Rb2HgNpBr6 (rubidium mercury neptunium bromide) in R-3, no. 148 / r2SCAN+rVV10 shifted to the HSE06 gap / long-wavelength limit of the optical refractive index n∞ 1.97 / electronic part of the relative permittivity (εel) 3.89 / real refractive index (589 nm) 1.19 / optical anisotropy Δn in the long-wavelength limit 0.064 / Δn(589 nm) 0.675 / threshold energy for direct absorption of 1 per micrometer 1.83 eV
MnRhSn intermetallic in P63/mmc, no. 194 / r2SCAN meta-GGA / bulk modulus K 140 GPa
Cs2Li2HfSe4 (cesium lithium hafnium selenide) in C222, no. 21 / r2SCAN + SOC / spin splitting ΔEVB 0.00 meV / spin-splitting coefficient αVB 0.06 eV Å / spin splitting ΔCB 4 meV / spin-splitting coefficient αCB 0.10 eV Å
Al2CS in P-4m2 / r2SCAN meta-GGA / electron Fröhlich coupling constant 0.414 / electron-polaron binding energy Eb 32 meV / electron-polaron mass m_pol 0.30 m₀ / hole polaron coupling constant (Froehlich alpha) 0.650 / polaron binding energy Ep (holes) 51 meV
BaPd2O4 (barium palladium oxide) in I41/a, no. 88 / r2SCAN meta-GGA / 5p orbital population per Ba atom (occupied states) 5.9 / centre of gravity of the occupied Ba 5p states with respect to the Fermi energy -10.95 eV / 4d orbital population per Pd atom (occupied states) 8.2 / centre of gravity of the occupied Pd 4d states with respect to the Fermi energy -2.93 eV / 2p orbital population per O atom (occupied states) 5.0 / centre of gravity of the occupied O 2p states with respect to the Fermi energy -3.09 eV
AgAuTe4 (silver gold telluride) in P2/c, no. 13 / r2SCAN+rVV10 / E_form -0.08 eV per atom
PdNi4AlP (palladium nickel aluminum phosphide) in P4/mmm, no. 123, Ge replacing Al, site fraction 1/4 / r2SCAN+SOC / average DOS within approximately ±0.4 eV of the Fermi level 0.332 states/eV per atom
SmSI-type HfNCl / r2SCAN+rVV10 / elastic stiffness C11 193 GPa / elastic stiffness C12 91.4 GPa / elastic stiffness C13 17.0 GPa / elastic stiffness C33 46.9 GPa / elastic stiffness C44 11.2 GPa / elastic stiffness C14 -0.4 GPa
InAsS in P21/m / r2SCAN+rVV10 / averaged In self-IFC 97 N/m / averaged As self-IFC 120 N/m / averaged S self-IFC 93 N/m
CdCo2Br6 (cadmium cobalt bromide) in C2/m, no. 12 / r2SCAN+U+rVV10 / first-neighbor distance r(Co–Br) 2.40 Å / first-neighbor distance r(Cd–Br) 2.70 Å
CePuRh2P2 (cerium plutonium rhodium phosphide) in P-3m1, no. 164 / r2SCAN meta-GGA / E_form -1.32 eV per atom
Sc5SbTe4 (110) surface in I4/m, no. 87 / r2SCAN+rVV10 / E_surf 0.71 J/m^2
Ca2Ge(PO4)2·2H2O in P-1, no. 2 / r2SCAN meta-GGA / valence-band hole effective mass at an angle of 7° to a 0.90 m₀ / hole mass 8° off the (010) normal 4.7 m₀
NaNbS3 in R-3 / DFT (PBEsol) / lowest Γ-point phonon frequency excluding acoustic modes (imaginary reported as negative) 59.93 1/cm / direction-averaged optical dielectric constant 9.207 / directionally averaged long-wavelength refractive index 3.034
SrV2O6 (strontium vanadium oxide) in C222, no. 21, electron transport / HSE06 + SOC / maximum PF/τ at 300 K 9.3 ×10¹⁰ W/(m K² s) / maximum PF/τ at 600 K 17 ×10¹⁰ W/(m K² s) / maximum PF/τ at 900 K 19 ×10¹⁰ W/(m K² s)
MnVTe3 (manganese vanadium telluride) in P21/m, no. 11 / r2SCAN+rVV10 / E_form -0.51 eV per atom
HgAg2GeTe4 in I-4, no. 82 / r2SCAN+rVV10 / atomic volume 31.7 A^3/atom
P42/mnm TiO2(100) on Fm-3m GeTe(100) / r2SCAN+rVV10 / interface separation energy 0.29 J/m^2 / shortest film–substrate distance 2.00 Å / interfacial dipole 0.74 eV
HfMoSn2S8 in C2/m, -0.75% biaxial strain in the (010) plane / PBEsol+DMFT / maximum dynamically screened moment of a d shell in the paramagnetic state 1.140 μ_B / highest instantaneous on-site magnetic moment of the d electrons 2.035 μ_B
tetragonal BiOCl in P4/nmm, interstitial Cl, in the growth that favours it most / r2SCAN+rVV10 with HSE06 band edges / defect formation energy with EF halfway between the VBM and CBM 3.65 eV
Nb4CuSi (niobium copper silicide) in P4/mcc, no. 124 / r2SCAN meta-GGA / resistivity–mean free path product along the worst axis 20.7 ×10⁻¹⁶ Ω m²
KAsF6 in R-3 / r2SCAN meta-GGA / 2p orbital population per F atom (occupied states) 5.6 / centroid of the occupied F 2p PDOS (E_VBM = 0) -1.67 eV
Zn4SeTe3 in R-3m / OFR2 / average DOS within approximately ±0.2 eV of the Fermi level 0.419 states/eV per atom
AgSeO3 in P21/m, no. 11, +1.5% isotropic strain within the (001) plane / r2SCAN+D4 / total energy per atom referenced to zero strain 2.400 meV per atom / ⟨σ∥⟩ (tension positive) 2.043 GPa